{"formula": "Au1 Mg6 Pt5", "sg": "Cmmm", "xc": "r2SCAN", "bulk modulus K [GPa]": 130}
{"formula": "anticotunnite lithium oxide", "xc": "r2SCAN", "bulk modulus K [GPa]": 81, "experiment": "bulk modulus 188 GPa (anti-cottunite)"}